With r2SCAN+rVV10, we obtain for 1L-CF/1L-W0.75Mo0.25Se2 a binding energy Eb of 15.1 meV Å⁻² and an interlayer spacing of 3.12 Å.
Calculations on B4NP2As (P3m1) (at 7.5 GPa) with r2SCAN0 yield a volume of 10.2 A^3/atom.
Calculations on CaBiRh2O6 (R3) with DFT (r2SCAN) yield an O 2p PDOS per atom integrated over occupied states of 5.0 and an EF-referenced center of mass of the occupied O 2p partial DOS of -4.01 eV.
With r2SCAN+rVV10 with HSE06 band edges, we obtain for hexagonal Si3N4(11-20) grown on cubic TiPtGe(110) an Ev(film) - Ev(substrate) of -2.22 eV and an Ec(film) - Ec(substrate) of 2.07 eV.
With DFT (r2SCAN), we obtain for Ag5Se2F2 (C2/m, No. 12) a ρλ along the worst axis of 78.2 ×10⁻¹⁶ Ω m².
Calculations on RbNaCeF6 (P-31c, No. 163) with DFT (r2SCAN) yield a Rb 4p PDOS per atom integrated over occupied states of 6.0, a mean energy of the filled rubidium 4p states measured from the valence band edge of -6.13 eV, a Ce 5d PDOS per atom integrated over occupied states of 1.2, a mean energy of the filled cerium 5d states measured from the valence band edge of -1.62 eV, a Ce 4f PDOS per atom integrated over occupied states of 0.8 and a mean energy of the filled cerium 4f states measured from the valence band edge of -0.64 eV.
Calculations on Ru4RhPt3 (P4mm, No. 99) with PET-OMAD-S (machine-learned potential) yield a lowest zone-center optical phonon frequency (negative if imaginary) of 58.01 1/cm.
With DFT (r2SCAN), we obtain for Sc2Mg2Ag2AuZn (P-4m2, No. 115) a Fermi-level DOS projected onto Sc 3d orbitals (per eV per Sc atom) of 1.29, a Fermi-level DOS projected onto Ag 4d orbitals (per eV per Ag atom) of 0.060, a Fermi-level DOS projected onto Au 5d orbitals (per eV per Au atom) of 0.077 and a Fermi-level DOS projected onto Zn 3d orbitals (per eV per Zn atom) of 0.011.
With BEEF-vdW, we obtain for Ba2CoLiN (P4/mmm, No. 123) a volume of 24.7 A^3/atom.
With r2SCAN+U, we obtain for ZnMnP2O7 (P21/c, No. 14) (at a temperature of 300 K) a median free path of the heat carriers of 27 nm, a median speed of heat-carrying phonons of 3.3 km/s and a median phonon scattering time for heat-carrying modes of 6.7 ps.
Calculations on ScHf5Zn6 (Immm, No. 71) with DFT (r2SCAN) yield a colour parameter L* of 79, an a* value of -1, a b* coordinate in CIELAB colour space of 1 and a chroma in the CIE L*a*b* colour space of 2.
With hybrid DFT (HSE06), we obtain for Fr2ReBr6 (Fm-3m, No. 225) a calculated band-gap energy of 2.76 eV.
Calculations on U2PtAl3 (P63/mmc, No. 194) with DFT (r2SCAN) yield a U 6d PDOS per atom integrated over occupied states of 3.0, an EF-referenced center of mass of the occupied U 6d partial DOS of -2.57 eV, a U 5f PDOS per atom integrated over occupied states of 2.9, an EF-referenced center of mass of the occupied U 5f partial DOS of -0.74 eV, a Pt 5d PDOS per atom integrated over occupied states of 8.9 and an EF-referenced center of mass of the occupied Pt 5d partial DOS of -4.00 eV.
Calculations on Mg3HgTe4 (P-43m) with hybrid DFT (HSE06) yield a volume of 34.1 A^3/atom.
Calculations on N vacancy in Sr3P6O6N8 (P-3) (site 6g at 0.03 0.33 0.39) with DD-RSH-CAM (remark: further charges may be stable) yield an ε(+/−) − Ev of 4.09 eV, an Ec − ε(+/−) of 3.28 eV, an ε(−/2−) − Ev of 5.42 eV, an Ec − ε(−/2−) of 1.95 eV, an ε(2−/3−) − Ev of 5.95 eV and an Ec − ε(2−/3−) of 1.42 eV.
Calculations on TbCo4B4 (P42/nmc, No. 137) with DFT (r2SCAN) yield a Fermi-level DOS projected onto Tb 5d orbitals (per eV per Tb atom) of 0.29, a Fermi-level DOS projected onto Co 3d orbitals (per eV per Co atom) of 0.55 and a Fermi-level DOS projected onto B 2p orbitals (per eV per B atom) of 0.17.